Calculated properties

Cu2.667Ag0.333AsS4 (Pmn21, no. 31), random solid solution
functional: r2SCAN meta-GGA
heat of formation: -0.26 eV atom⁻¹

K2NpO4 (I4/mmm, no. 139)
functional: r²SCAN+rVV10
heat of formation: -2.74 eV atom⁻¹
expt.: K2NpO4 (phase not stated): formation enthalpy -1784.3 kJ/mol (298.15 K)

Mg2ScTiRh2Pt2 (P-42m)
functional: r2SCAN meta-GGA
heat of formation: -0.92 eV atom⁻¹

YLuO3 (Ia-3), random alloy
functional: r2SCAN meta-GGA
heat of formation: -3.86 eV atom⁻¹